Computed values

PBEsol run on CrCoB (Fmmm) finished: net magnetization = 0.28 μ_B/atom
HSE06 run on ZrPt (Pmma) (remark: without LO-TO splitting) finished: highest Γ-point phonon frequency = 196 cm⁻¹
r2SCAN run on CuSe2O5 (P2_1/c) finished: convex hull distance ΔE_hull = 0.0 meV per atom, energy of cohesion = 3.67 eV/atom, crystallographic density D_x = 4.48 g/cm³
r2SCAN+U run on double perovskite LiLa2MoO6 finished: r.m.s. amplitude of vibration of lithium parallel to the a axis at 298 K = 0.134 Å, √⟨u_b²⟩ of Li at 298 K = 0.127 Å, √⟨u_c²⟩ of Li at 298 K = 0.119 Å, r.m.s. amplitude of vibration of lanthanum parallel to the a axis at 298 K = 0.084 Å, √⟨u_b²⟩ of La at 298 K = 0.086 Å, √⟨u_c²⟩ of La at 298 K = 0.081 Å
r2SCAN shifted to the HSE06 gap run on TbZnPO (R-3m) finished: long-wavelength limit of the optical refractive index n_∞ = 2.77, high-frequency dielectric constant ε_∞ = 7.66, refractive index at 589 nm = 3.00, double refraction at long wavelengths = 0.024, 589 nm birefringence = 0.008, direct absorption edge (α = 1 μm⁻¹) = 2.73 eV
r2SCAN run on TlYIn2O6 (R3) finished: energy offset between the first and second valence bands = 0.00 eV
HSE06 + SOC run on geversite (PtSb2), CB electrons finished: absolute Seebeck coefficient S(T = 900 K) at doping level N = 1e+18 cm⁻³ = 79 uV/K, absolute Seebeck coefficient S(T = 900 K) at doping level N = 1e+19 cm⁻³ = 62 uV/K, absolute Seebeck coefficient S(T = 900 K) at doping level N = 1e+20 cm⁻³ = -89 uV/K, absolute Seebeck coefficient S(T = 900 K) at doping level N = 1e+21 cm⁻³ = -106 uV/K
HSE06 run on CoPt8 (I4/mmm) (remark: doubtful) finished: volume per atom = 14.9 Å³ per atom
r2SCAN+U run on Ba3Mn2O8 (R-3m), at T = 300 K finished: median heat-carrier MFP = 2.8 nm, median speed of heat-carrying phonons = 2.0 km s⁻¹, median τ_ph (heat carriers) = 1.4 ps
PBEsol run on Li2Ba2BiSb (Imma), -1% (001) biaxial strain finished: volume per atom = 30.3 Å³ per atom
HSE06 run on Li2CdMnF6 (R3) finished: magnitude of the largest Mn magnetic moment within atomic spheres = 4.25 Bohr magnetons
r2SCAN+rVV10 run on Pd2Te3 (Pmmn) finished: hole DOS effective mass = 1.3 m₀, valence band effective density of states N_v at 300 K = 3.7e+19 per cm³, energy offset between the first and second valence bands = 0.02 eV
r2SCAN run on Sn5Se7 (C2/m) finished: E_f = -0.41 eV/atom
r2SCAN run on AgInCr4Se8 (F-43m), (111)-oriented surface (remark: may be polar) finished: surface energy γ = 0.68 J m⁻²
r2SCAN+rVV10 run on amorphous B64Si31Sr5 oxide (remark: a learned potential made the glass) finished: dens. = 2.156 g/cm³, elastic modulus (E) = 36.737 GPa, average cation coordination number = 3.564, mean bond length = 1.574 Å, formation energy per atom = -2.712 eV/atom
r2SCAN+U run on Ni2FeSbO6 (R3), at 300 K finished: lattice thermal conductivity (κ_l) along [100] = 14 W/(m K), phonon thermal conductivity along b = 14 W/(m K), lattice thermal conductivity along the c axis = 14 W/(m K)
PBEsol+SOC run on Nb2Mn (I4/mcm) finished: average DOS within approximately ±0.4 eV of the Fermi level = 1.329 states/eV per atom, largest on-site spin moment = 1.034 Bohr magnetons, largest magnitude of the atomic orbital moment μ_L = 0.019 Bohr magnetons
r2SCAN-L run on LaRh6Se8 (R-3), P atom occupying a Se lattice site (3-fold site), substituted fraction x = 1/16 finished: average DOS within approximately ±0.4 eV of the Fermi level = 0.469 states/eV per atom
r2SCAN+rVV10 shifted to the HSE06 gap run on C6H8CdCl2N2 (P2_1/m) finished: long-wavelength limit of the optical refractive index n_∞ = 1.79, high-frequency dielectric constant ε_∞ = 3.22, refractive index at 589 nm = 1.84, double refraction at long wavelengths = 0.279, 589 nm birefringence = 0.315, V-number = 25
PBEsol run on Zr4RuPd (P4/mmm) finished: C33 = 174.1 GPa, C44 = 68.17 GPa, ħω_p (directional average) = 4.158 eV, Drude plasma frequency for light polarized in the basal plane = 4.533 eV, intraband plasma energy for polarisation parallel to the c axis = 3.281 eV, ρ_0λ averaged over transport directions = 11.84 10⁻¹⁶ Ω m²
r2SCANh run on MgAl2Se4 (Pm) finished: E_f = -1.15 eV/atom
r2SCAN run on Li2CaSiSe4 (I-42m) finished: convex hull distance ΔE_hull = 17 meV per atom, energy of cohesion = 3.83 eV/atom, crystallographic density D_x = 3.66 g/cm³
BEEF-vdW run on HfPt2B2 (I4/mmm) finished: average DOS within approximately ±0.2 eV of the Fermi level = 0.351 states/eV per atom
HSE06 run on ZnCrTiS4 (Imma) finished: high-frequency dielectric constant ε_∞ = 7.56, optical refractive index = 2.75, birefringence magnitude = 0.042, sub-bandgap reflectance = 0.218, electronic part of the polarisability (α_el) = 21.1 Å³ per formula unit
PBEsol run on Sr2MnPbTe4 (P2/m) finished: net magnetization = 0.62 μ_B/atom
r2SCAN run on BiAlO3 (Pcca) finished: elastic constant C44 = 61.7 GPa, elastic constant C55 = 39.6 GPa, elastic constant C66 = 71.6 GPa
r2SCAN run on LaRuGa6 (P4/mmm) (remark: metallic, and in good metals electrons carry most of the heat) finished: ratio of bulk to shear moduli (K/G) = 2.45, speed of sound (longitudinal) = 4.42 km s⁻¹, transverse elastic wave velocity v_t = 2.27 km s⁻¹, average speed of sound = 2.54 km s⁻¹, Θ_D = 285 K, minimum lattice thermal conductivity = 0.70 W/(m K)
r2SCAN run on Y2SnGe2 (P4/mbm) finished: absorption cross section per particle volume (C_abs/V) for a small sphere immersed in water, 400 to 700 nm = 14 μm²/μm³, absorption cross section per particle volume (C_abs/V) for a small sphere immersed in water, 700 to 1350 nm = 4.9 μm²/μm³
r2SCAN run on Ca2PtZn3Ge4 (P-4m2) finished: avg. Bader charge (Ca) = 1.42 e, avg. Bader charge (Pt) = -1.10 e, avg. Bader charge (Zn) = 0.04 e, avg. Bader charge (Ge) = -0.47 e
r2SCAN run on Mg2Cd3Te5 (R-3m) finished: crystallographic density D_x = 6.182 g/cm³, mean distance to the closest neighbouring atom = 3.008 Å, a = 4.267 Å, c = 52.32 Å, mean Te-site bond distance (CN = 6) = 3.019 Å
r2SCAN+rVV10 run on K2PaCl6 (C2/m) finished: m*_DOS (electrons) = 6.6 m₀, conduction band effective density of states N_c at 300 K = 4.2e+20 per cm³, energy separation to the next conduction band of the same spin = 0.00 eV, ΔE from CBM to opposite-spin CBM = 0.39 eV, hole DOS effective mass = 25 m₀, valence band effective density of states N_v at 300 K = 3.2e+21 per cm³
r2SCAN+U run on Ba2BiMnO6 (Fm-3m) finished: plasma frequency = 2.14 eV, Fermi velocity v_F (rms) = 5.39 ×10⁵ m/s, product of electrical resistivity ρ and carrier mean free path λ = 59.3 ×10⁻¹⁶ Ω m²